Simulation summary

At the a learned potential level, amorphous Ge<sub>22</sub>Si<sub>15</sub>As<sub>19</sub>Se<sub>44</sub> shows a density of 4.084 g/cc, an atomic density (N) of 35.551 atoms/nm³ and an average coordination number of 2.926.